First-principles data

* barium zinc silicide BaZnSi [P6₃/mmc, no. 194]: HSE unit cell volume 162.9 Å³, number of atoms in the cell 6, volume per atom 27.15 Å³
* Cu₃OF₅ [P-1, no. 2]: r²SCAN conventional cell volume (18 atoms) 194.9 Å³
* YLu₇C₃N [Cm, no. 8]: HSE unit cell volume 494.5 Å³, number of formula units Z 2, volume per atom 20.60 Å³
* strontium manganese tungsten oxide SrMnWO₆ [P-1, no. 2]: r²SCAN+U unit cell volume (Z = 8) 1003 Å³
* ordered YIn₀.₅Ga₀.₅ [P4/mmm, no. 123]: GGA-PBEsol volume of the unit cell 94.65 Å³, number of atoms in the cell 4
* ruthenium oxide RuO₂ [C2/m, no. 12]: r²SCAN unit-cell volume 199.9 Å³, number of atoms in the cell 18
* TiWS4 [Cm]: rev-vdW-DF2 cell volume (12 atoms) 219.0 Å³
* ordered Sn₀.₅Ge₀.₅O₂ [Cmmm, no. 65]: GGA-PBEsol unit cell volume (12 atoms) 129.3 Å³, volume per atom 10.78 Å³
* AuAsSe [Pca2₁, no. 29]: rev-vdW-DF2 cell volume 279.6 Å³, number of formula units Z 4
* MgCu2-type LaAl₂: GGA-PBEsol cell volume V (24 atoms) 525.1 Å³, volume per atom 21.88 Å³
* AlInGa₄SeS₅ [Cm, no. 8]: r²SCAN+D3(BJ) unit-cell volume 550.5 Å³, number of atoms in the cell 24, volume per atom 22.94 Å³
* InGaPSb [R3m, no. 160]: optB88-vdW conventional cell volume (hexagonal axes) 342.9 Å³, number of formula units Z 3, volume per atom 28.57 Å³
* tin bromide SnBr₂ [C2/m, no. 12]: DFT-LDA unit cell volume (Z = 6) 526.2 Å³
* molybdenum carbide MoC₂ [P6₃/mmc, no. 194]: GGA-PBEsol unit cell volume (12 atoms) 104.9 Å³
* Cs₂ZnGe₃Te₈ [P2₁2₁2₁, no. 19]: r²SCANh unit cell volume (Z = 4) 2143 Å³
* Gd-Pd-Ga compound GdPd₂Ga₃ [P6/mmm, no. 191]: HSE unit cell volume 105.6 Å³, number of formula units Z 1